formula & symmetry & theory & remark & result \\
\hline
sodium magnesium gallium oxide (NaMg$_6$GaO$_8$) & Fm$\bar{3}$m, No. 225 & r²SCANh & - & unit cell volume (Z = 4) 602.2 Å³ \\
CsSbSe$_2$ & R3m, No. 160 & PET-OMat-S (machine-learned potential) & - & unit cell volume (hexagonal axes) 404.2 Å³; number of formula units Z 3 \\
Cu-Pb-Sn compound Cu$_8$PbSn & Cmcm, No. 63 & DFT (r2SCAN) & - & volume of the conventional unit cell (40 atoms) 604.0 Å³ \\
TaSTe & P$\bar{6}$m2, No. 187 & rVV10 & - & unit-cell volume (Z = 2) 141.2 Å³ \\
Sc-Nb-Ni-Sn compound ScNbNi$_2$Sn$_2$ & I$\bar{4}$2d, No. 122 & DFT (PBE) & - & cell volume 445.7 Å³; number of atoms in the cell 24 \\
LuPd2Si2 & I4/mmm & SevenNet-l3i5 (machine-learned potential) & - & cell volume (Z = 2) 168.7 Å³ \\
Y4As3S & I4/mmm & r²SCAN+rVV10 & - & unit cell volume 377.1 Å³; number of formula units Z 2 \\
copper tungsten sulfide (CuWS$_4$) & P2/c, No. 13 & WC & doubtful: it relaxed to a cell whose proportions differ from the given one's by over 8% & unit cell volume (12 atoms) 204.3 Å³ \\
titanium indium boride (Ti$_2$InB$_2$) & Cmmm, No. 65 & PET-MAD-S 1.6 (machine-learned potential) & - & unit cell volume 125.8 Å³; number of atoms in the cell 10 \\
MgBAsO$_5$ & P3$_1$21, No. 152 & DFT (r2SCAN) & - & unit cell volume (24 atoms) 246.8 Å³ \\
B2 ruthenium aluminide & - & AM05 & - & volume of the conventional unit cell (Z = 1) 26.47 Å³ \\
W-Cu-Ni compound WCu$_2$Ni & I4/mmm, No. 139 & DFT (PBEsol) & - & unit-cell volume 97.01 Å³; number of atoms in the cell 8 \\
Nb-Ni-Pt compound NbNiPt$_2$ & Pmmn, No. 59 & DFT (r2SCAN) & - & unit-cell volume 116.2 Å³; number of atoms in the cell 8 \\
Y6Hg2AlIn3 & I4mm & r²SCAN+SOC & - & unit cell volume 614.6 Å³; number of formula units Z 2 \\
wurtzite cadmium telluride & P6$_3$mc, No. 186 & SevenNet-l3i5 (machine-learned potential) & - & unit cell volume 145.6 Å³; number of formula units Z 2 \\
Rb2CuMnCl6 & I4/mmm & r²SCAN+U+rVV10 & - & cell volume (Z = 2) 482.8 Å³ \\
Ga3PAsN & Imm2 & MS-PBEl & - & conventional cell volume (Z = 2) 215.9 Å³ \\
calcium lanthanum iridium phosphide (CaLaIr$_4$P$_4$) & P4/mmm, No. 123 & DFT (r2SCAN) & - & unit cell volume (Z = 1) 170.2 Å³ \\
beryllium magnesium telluride (BeMg$_4$Te$_5$) & I$\bar{4}$, No. 82 & PET-MAD-S 1.6 (machine-learned potential) & - & unit cell volume 624.8 Å³; number of formula units Z 2 \\
scandium zirconium hydride (Sc$_2$ZrH$_6$) & I4/mmm, No. 139 & DFT (r2SCAN) & - & cell volume 162.7 Å³; number of formula units Z 2 \\
ordered BaZr$_{0.5}$Ti$_{0.5}$O$_3$ & Amm2, No. 38 & rigid-ion Morse (force field) & doubtful & cell volume (20 atoms) 277.0 Å³ \\
GeSi$_7$C$_8$ & R3m, No. 160 & DFT (PBEsol) & - & cell volume V (hexagonal axes) 505.9 Å³; number of formula units Z 3 \\
titanium tungsten germanide (TiWGe$_2$) & Pmm2, No. 25 & PET-OMat-S (machine-learned potential) & - & unit-cell volume (Z = 1) 63.59 Å³ \\
magnesium cadmium oxide (Mg$_3$CdO$_4$) & Pm$\bar{3}$m, No. 221 & revTPSS & - & volume of the unit cell 86.24 Å³; number of formula units Z 1 \\